First-principles data

When cubic Ti3SiN4 (Pm-3m) is calculated with DFT (r2SCAN), the Im ε_inter at ħω = 3 eV is 5.3 and the Im ε_inter at ħω = 5 eV is 9.0.
We ran r²SCAN + SOC on MnCr2Se6 (C2/m) and found that its spin part of the magnetisation is 0.48 T.
When rutile-type IrO2 (+1% axial strain in the [100] direction) is calculated with DFT-PBEsol, the λ_ep is 0.155 and the electron MFP at room temperature is 16.31 nm.
When trigonal Sn3NbS8 (P-3m1) is calculated with DFT (LDA), the DOS within ~0.4 eV of E_F is 0.309 states/eV per atom.
When Ca2TaWO6 (P21/c) (at 300 K) is calculated with r²SCAN+U, the intragranular κ_lat along the a axis (grain size 100 nm) is 4.4 W/(m·K), the lattice thermal conductivity along the b axis within a single 100 nm grain is 4.3 W/(m·K) and the phonon thermal conductivity in the c direction inside one 100 nm grain is 4.1 W/(m·K).
We ran r²SCAN+U on orthorhombic NiMg14CaO16 (Pmmm) (T = 300 K) and found that its 50% thermal conductivity accumulation frequency is 85 1/cm and its 90% thermal conductivity accumulation frequency is 249 1/cm.
We ran DFT-PBEsol on Ti2Fe (I4/mmm) (remark: without LO-TO splitting) and found that its highest-frequency Γ mode without LO–TO splitting is 344 1/cm.
We ran r²SCAN+rVV10 with HSE06 band edges on molybdenum disulfide (0001) [R3m] deposited on InGaAs2(112) [P-4m2] [zincblende (110)] and found that its valence band offset E_v(MoS2) − E_v(InGaAs2) is -0.57 eV and its conduction band offset E_c(MoS2) − E_c(InGaAs2) is 0.28 eV.
We ran DFT (LDA) on half-Heusler NiTiSb and found that its DOS within ~0.2 eV of E_F is 1.159 states/eV per atom and its mean magnitude of the group velocity on the Fermi surface is 2.453 10⁵ m/s.
When tetragonal ZrSi3C4 (P-4m2) is calculated with DFT-PBEsol, the conduction-band effective mass is 0.49 m₀.
When trigonal TiHf2SSe5 (P3m1) ((0001) in-plane biaxial strain of +0.5%) is calculated with HSE06+D3, the calculated band gap E_g is 0.65 eV.
When valence-band holes in monoclinic Al2GaInO6 (C2/c) is calculated with r²SCAN + SOC, the thermoelectric power at room temperature and a carrier density of 1e+18 cm⁻³ is 628 μV/K, the thermoelectric power at room temperature and a carrier density of 1e+19 cm⁻³ is 430 μV/K, the thermoelectric power at room temperature and a carrier density of 1e+20 cm⁻³ is 241 μV/K and the thermoelectric power at room temperature and a carrier density of 1e+21 cm⁻³ is 87 μV/K.
When Cd on Te's site in MgCd3Te4 (I-42m) is calculated with r²SCAN+rVV10 with HSE06 band edges (remark: further charges may be stable), the zero-phonon transition energy for hole capture by the q = 0 defect is 1.01 eV, the reorganization energy for hole capture by the q = 0 defect is 0.52 eV, the average phonon energy for hole capture in charge state 0 is 11 meV, the S (Huang–Rhys, lower bound) for h⁺ capture at q = 0 is 45.4, the classical barrier ΔE_b for non-radiative hole capture in the 0 charge state is 0.12 eV and the vertical emission energy for radiative hole capture by the 0 state is 0.49 eV.
We ran DFT-PBEsol on orthorhombic AsTaO4 (Cmc2_1) and found that its cell volume per atom is 13.0 Å³ per atom.
We ran hybrid DFT (HSE06) on the (101) surface of Ag2InGaSe4 (I-4) (ending in Ag over Se, from the bulk band edges) and found that its surface ionization potential is 5.86 eV.
We ran hybrid DFT (HSE06) on monoclinic Pt5Pd3Cr2 (Pm) (NM calculation) and found that its cell volume per atom is 14.3 Å³ per atom.
We ran AFQMC on cohesion (against r²SCAN) on trigonal Zn2CaN2 (P-3m1) and found that its change in cohesive energy on going from DFT to auxiliary-field QMC is -0.07 eV/atom.
We ran r²SCAN + SOC on electrons in K2ScSi4O10F (I4/m) and found that its (S²σ/τ)_max at room temperature is 3.0 ×10¹⁰ W/(m K² s), its (S²σ/τ)_max at T = 600 K is 8.3 ×10¹⁰ W/(m K² s) and its (S²σ/τ)_max at T = 900 K is 14 ×10¹⁰ W/(m K² s).
We ran r²SCAN+U+rVV10 on K4Ti4OI12 (Cm) and found that its V_zz at the O nucleus is -3.45 ×10²¹ V/m², its (V_xx − V_yy)/V_zz at the O site is 0.10, its magnitude of C_Q(O) is 2.13 MHz and its highest-frequency O NQR line is 0.639 MHz.
When a (001)-oriented film of Ta3Hf2 (approx. thickness: 9 Å, orientation: {433} (parent cubic basis)) is calculated with DFT-PBEsol, the electron work function is 3.49 eV.
We ran r²SCAN shifted to the HSE06 gap on Ac2H4Te (R-3m) and found that its index of refraction at 589 nm for light polarized perpendicular to the c-axis is 2.61 and its RI at 589 nm (along c) is 2.66.
We ran r²SCAN shifted to the HSE06 gap on monoclinic NaTaAs2O8 (C2/m) and found that its n_∞ is 1.80, its electronic dielectric constant is 3.23, its refractive index n (λ = 589 nm) is 1.83, its long-wavelength Δn is 0.038, its birefringence (λ = 589 nm) is 0.037 and its Abbe no. is 34.
When the (107) surface of tetragonal Os2Ta3 (I4/mmm) is calculated with DFT (r2SCAN), the surface energy σ is 2.63 J/m2.
When rhombohedral FeSn3P6O24 (R3) is calculated with r²SCAN+U shifted to the HSE06 gap, the calculated offset of the absorption onset above the band gap is 0.08 eV, the threshold energy for direct absorption of 10 per micrometer is 1.19 eV and the limiting efficiency of a 0.5-micrometre-thick solar cell based on the direct absorption spectrum is 27.3 %.
When electrons in the conduction band of orthorhombic GaSc3O6 (Cmc2_1) is calculated with r²SCAN + SOC, the thermoelectric power at room temperature and a carrier density of 1e+18 cm⁻³ is -779 μV/K, the thermoelectric power at room temperature and a carrier density of 1e+19 cm⁻³ is -581 μV/K, the thermoelectric power at room temperature and a carrier density of 1e+20 cm⁻³ is -383 μV/K and the thermoelectric power at room temperature and a carrier density of 1e+21 cm⁻³ is -190 μV/K.
We ran r²SCAN+U on Ba4CoNbO8 (Cmmm) and found that its conduction-band effective mass along b is 12 m₀ and its m_e* along a is 32 m₀.
We ran DFT (r2SCAN) on tetragonal Al4PtCo3 (P4/mmm) and found that its platinum 5d density of states at the Fermi energy per eV per platinum atom is 0.22, its cobalt 3d density of states at the Fermi energy per eV per cobalt atom is 0.31 and its aluminum 3p density of states at the Fermi energy per eV per aluminum atom is 0.13.
When W(110) on RhSi(110) (FeSi structure) is calculated with r²SCAN+rVV10, the separation work is 4.07 J/m2, the work of adhesion (capped at twice the metal surface energy) is 4.07 J/m2, the equilibrium wetting angle θ_eq is 88 ° and the metal–substrate distance is 1.91 angstrom.
We ran DFT (LDA) on the (010) surface of monoclinic Al2GaPSb2 (Cm) (film 4.2 angstroms in thickness) and found that its calculated lowest direct band-gap energy E_dir is 1.635 eV.
When Er2MgGe2 (P4/mbm) is calculated with hybrid DFT (HSE06), the 300 K conductivity-to-relaxation-time ratio (undoped) is 180 ×10¹⁸ per Ω m s, the 600 K conductivity-to-relaxation-time ratio (undoped) is 180 ×10¹⁸ per Ω m s and the 900 K conductivity-to-relaxation-time ratio (undoped) is 180 ×10¹⁸ per Ω m s.
When tetragonal GeTa2C2Sn (I-4m2) is calculated with AM05, the cell volume per atom is 17.2 Å³ per atom.
We ran r²SCAN+rVV10, with independent particles on CaRhBi (Pnma) and found that its film k at 248 nm is 1.75 and its film refractive index at 248 nm is 2.03.